Formula & Space group & Case & Functional & Remark & Unrelaxed formation energy [eV] & Change of net moment [μB] \\
\hline
As4Ga4HgSe & R3m & neutral V_Ga, Wyckoff 3a, (x, y, z) = (0, 0, 0.59), Ga-rich chemical potentials & r²SCAN+rVV10 & ends as Se on Ga's site beside a vacancy of Se & 3.86 & 0.9 \\
fluorite-type PtSn2 & - & neutral V_Pt, platinum chemical potential at its upper limit & r2SCAN & - & 2.25 & 0.0 \\
Fe2AlB2 & Cmmm & neutral B vacancy, B-rich & r2SCAN & - & 1.28 & -2.7 \\
Ta2Te3 & C2/m & neutral V_Ta, 4i site at (0.27, 0, 0.61), Ta-rich conditions & r²SCAN+rVV10 & - & 2.55 & 0.0 \\
spinel ZnIn2O4 & Fd-3m & neutral In vacancy, In-rich & r2SCAN & - & 9.78 & 1 \\
AgHg2InTe4 & I-42m & neutral Hg vacancy, Hg-rich & r²SCAN+rVV10 & - & 1.68 & 0.0 \\
CePd2Sn2 & P21/m & neutral Ce vacancy, Ce-rich & r2SCAN & - & 4.01 & 1.1 \\
Ta2C (tantalum hemicarbide) & Pnnm & neutral V_C, carbon chemical potential at its upper limit & r2SCAN & - & 3.05 & 0.0 \\